{"compound": "ZrRhGa2", "space_group": "Cmcm", "method": "r²SCAN", "ε″ (interband, 0.5 eV)": 30, "ε″ (interband, 0.75 eV)": 23, "ε″ (interband, 1 eV)": 21, "ε″ (interband, 1.25 eV)": 31, "ε″ (interband, 1.5 eV)": 30, "ε″ (interband, 2 eV)": 16}
{"compound": "Ir2HfAl", "space_group": "P4/mmm, tetragonal", "method": "r²SCAN", "ε″ (interband, 0.5 eV)": 12, "ε″ (interband, 0.75 eV)": 11, "ε″ (interband, 1 eV)": 7.1, "ε″ (interband, 1.25 eV)": 7.0, "ε″ (interband, 1.5 eV)": 8.8, "ε″ (interband, 2 eV)": 13}
{"compound": "SrRh2Zn2", "space_group": "I4/mmm", "method": "r²SCAN", "ε″ (interband, 0.5 eV)": 95, "ε″ (interband, 0.75 eV)": 47, "ε″ (interband, 1 eV)": 34, "ε″ (interband, 1.25 eV)": 21, "ε″ (interband, 1.5 eV)": 18, "ε″ (interband, 2 eV)": 14}
{"compound": "Rh2MnIn", "space_group": "P4/mmm", "method": "r²SCAN", "ε″ (interband, 3 eV)": 11, "ε″ (interband, 5 eV)": 8.4}